Computed values

r2SCAN shifted to the HSE06 gap predicts that Rb5TlF6 (C2/m) has a direct absorption edge (α = 1 μm⁻¹) of 6.17 eV, a calculated excess of the optical onset over the energy gap of 0.03 eV, a direct absorption edge (α = 10 μm⁻¹) of 6.27 eV, a coefficient of direct absorption for 589 nm light of 0.00 per μm and an ideal solar cell efficiency for a 0.5 μm thick absorber with direct absorption only of 0.0 %.
r2SCAN+rVV10 shifted to the HSE06 gap gives Tl5AsBr8 (F-43m) a coefficient of direct absorption for 589 nm light of 0.00 per μm and an ideal solar cell efficiency for a 0.5 μm thick absorber with direct absorption only of 8.5 %.
r2SCAN+rVV10 gives Pm-3m NdHg(110) on Pnma GeSe(001) a smallest cross-interface atomic separation of 2.55 Å and an interfacial dipole shift of -0.56 eV.
WC predicts that Pt2Al3 (P6_3/mmc) (9 GPa) has a density of electronic states g(E) within roughly 0.2 eV on either side of the Fermi level of 0.389 states/eV per atom.
r2SCAN+U predicts that Cu5Mn2(PO4)4(OH)2 (P-1) has a Pugh's ductility index (B/G) of 2.31, a longitudinal sound velocity of 6.34 km/s, a speed of sound (transverse waves) of 3.32 km/s, a mean sound velocity vm of 3.71 km/s, a ΘD of 504 K and a minimum lattice thermal conductivity of 1.5 W m-1 K-1.
r2SCAN+rVV10 with HSE06 band edges gives the orthorhombic BaZnOS (010)/tetragonal BaTiO3 (100) heterojunction a ΔEv (BaZnOS relative to BaTiO3) of 0.790 eV and a ΔEc (BaZnOS relative to BaTiO3) of 0.884 eV.
r2SCAN+rVV10 predicts that hexagonal ZnO (10-10) on top of monoclinic HfO2 (10-1) has a W_sep of 1.83 J/m^2, a smallest cross-interface atomic separation of 1.99 Å and an interfacial dipole shift of -0.39 eV.
DFT (r2SCAN) predicts that TaNi14Si (P4/mmm) has a calculated bandgap energy of 0.00 eV.
r2SCAN+rVV10 gives chalcopyrite CuInTe2 (110) on top of tetragonal CuGaTe2 (110) a W_sep of 0.976 J/m^2, a smallest cross-interface atomic separation of 2.55 Å and an interfacial dipole shift of -0.0270 eV.
HSE06+SOC predicts that the junction between Hg0.375Zn0.0625Cd0.5625Te and MgTe, (001) orientation, at the in-plane lattice constant of CdTe has a ΔEc (MgTe relative to Hg0.375Zn0.0625Cd0.5625Te) of 1.46 eV, a ΔEv (Hg0.375Zn0.0625Cd0.5625Te relative to MgTe) of 0.858 eV, a calculated energy gap of Hg0.375Zn0.0625Cd0.5625Te of 0.619 eV and a calculated energy gap of MgTe of 2.93 eV.
r2SCAN with HSE06 band edges gives a H_i center in Ag2MgGeO4 (I-4) a (+/0) level's depth below the conduction band minimum of 0.05 eV.
DFT (r2SCAN) gives Ti2NiRuSb2 (I-42d) (remark: signs depend on the cell's orientation) a lattice contribution to the linear electro-optic coefficient r63 of 1.13 pm/V and a lattice contribution to the linear electro-optic coefficient r41 of 1.00 pm/V.
DFT (r2SCAN) gives the ordered K0.75Li0.25Ge(100) surface (Pnma) (remark: perhaps lowered by a distortion) a surface energy of 0.39 J/m^2.
hybrid DFT (HSE06) predicts that an O_i center in La2TiO5 (Pnma) (remark: further charges may be stable) has a (0/2−) level relative to the valence band maximum of 2.08 eV and a (0/2−) level's depth below the conduction band minimum of 3.04 eV.
r2SCAN, from the optical spectrum gives D019 Ti3In (P6_3/mmc) an ωp,intra of 1.73 eV.
DFT (r2SCAN) predicts that Pd4Ga3Si (R3) has a 450 nm reflectance of 52 %, a 550 nm reflectance of 60 %, a 633 nm reflectance of 57 % and a 650 nm reflectance of 56 %.